[r2SCAN] scandium carbide (Sc4C) (space group #164): energy above hull = 86 meV/atom, cohesive energy = 5.01 eV/atom, states at Fermi level = 0.59 per eV per atom, unenhanced Sommerfeld coefficient = 7.00 mJ/(mol K²), density = 3.03 g/cm³
[r2SCAN] CaSc3Rh4 intermetallic (space group #166): energy above hull = 34 meV/atom, cohesive energy = 5.36 eV/atom, states at Fermi level = 0.32 per eV per atom, unenhanced Sommerfeld coefficient = 6.00 mJ/(mol K²), density = 7.10 g/cm³